Computed values

1. tetragonal Cu$_5$SnPb (space group No. 123): PET-OMat-S (machine-learned potential) (remark: without LO-TO splitting) ω$_{max}$(Γ) 205 cm^-1
2. orthorhombic InAl$_2$P$_2$Sb (space group No. 44): DFT (r2SCAN) (remark: without LO-TO splitting) ω$_{max}$(Γ) 428 cm^-1
3. monoclinic LaLu$_3$N$_2$Se$_2$F$_2$ (space group No. 8), -0.5% biaxial strain in the (010) plane: DFT (r2SCAN) (remark: without LO-TO splitting) ω$_{max}$(Γ) 598 cm^-1
4. δ′-niobium nitride (space group No. 194): DFT (r2SCAN) (remark: without LO-TO splitting) ω$_{max}$(Γ) 664 cm^-1
5. rhombohedral SiAsTe$_3$ (space group No. 148): r2SCAN+rVV10 (remark: without LO-TO splitting) ω$_{max}$(Γ) 510 cm^-1
6. monoclinic Mg$_2$Si$_2$GeO$_8$ (space group No. 5): DFT (PBEsol) (remark: without LO-TO splitting) ω$_{max}$(Γ) 768 cm^-1
7. Sc2GeSe4 (space group R-3m): rVV10 (remark: without LO-TO splitting) ω$_{max}$(Γ) 264 cm^-1
8. orthorhombic W$_2$O$_4$(PO$_4$) (space group No. 19): r2SCAN+U (remark: has imaginary modes; without LO-TO splitting) ω$_{max}$(Γ) 1124 cm^-1
9. cubic VRuIrGa (space group No. 216): hybrid DFT (HSE06) (remark: without LO-TO splitting) ω$_{max}$(Γ) 237 cm^-1
10. rock-salt scandium monosulfide (space group No. 225): HSEsol (remark: without LO-TO splitting) ω$_{max}$(Γ) 343 cm^-1
11. VAlO2 (space group R-3m): DFT-LDA (remark: without LO-TO splitting) ω$_{max}$(Γ) 671 cm^-1
12. ScMg3AlO6 (space group R3m): rigid-ion Morse (force field) (remark: without LO-TO splitting) ω$_{max}$(Γ) 789 cm^-1
13. tetragonal BaAu$_2$GaGe (space group No. 119): rev-vdW-DF2 (remark: without LO-TO splitting) ω$_{max}$(Γ) 176 cm^-1
14. monoclinic Sr$_2$SbSnBi (space group No. 11): DFT (r2SCAN) (remark: without LO-TO splitting) ω$_{max}$(Γ) 156 cm^-1
15. rhombohedral sodium azide: DFT (r2SCAN) (remark: without LO-TO splitting) ω$_{max}$(Γ) 2195 cm^-1
16. trigonal ZrSnPtS$_6$ (space group No. 156), +0.75% shear strain between [11-20] and [1-100]: rVV10 (remark: without LO-TO splitting) ω$_{max}$(Γ) 339 cm^-1
17. cubic YAu$_2$Al (space group No. 225), on the lattice of YAu2In: hybrid DFT (HSE06) (remark: without LO-TO splitting) ω$_{max}$(Γ) 166 cm^-1
18. monoclinic Ga$_2$ZrF$_6$ (space group No. 12): r2SCAN+rVV10 (remark: has imaginary modes; without LO-TO splitting) ω$_{max}$(Γ) 597 cm^-1
19. Ba3Ag2Cd2As4 (space group P-3m1), on the lattice of Ba3Au2Cd2As4: DFT (PBEsol) (remark: without LO-TO splitting) ω$_{max}$(Γ) 177 cm^-1
20. Rb2UF6 (space group P-62m): BEEF-vdW (remark: without LO-TO splitting) ω$_{max}$(Γ) 422 cm^-1
21. triclinic Ag$_5$(BF$_4$)$_2$F$_4$ (space group No. 2): DFT (r2SCAN) (remark: without LO-TO splitting) ω$_{max}$(Γ) 1062 cm^-1
22. In3GaP3As (space group Amm2), +2% biaxial strain in the (001) plane: DFT (r2SCAN) (remark: without LO-TO splitting) ω$_{max}$(Γ) 327 cm^-1
23. CoRu2Sb (space group Fm-3m): SevenNet-0 (machine-learned potential) (remark: without LO-TO splitting) ω$_{max}$(Γ) 145 cm^-1
24. TiRuGe (space group P-6m2): DFT (PBEsol) (remark: without LO-TO splitting) ω$_{max}$(Γ) 279 cm^-1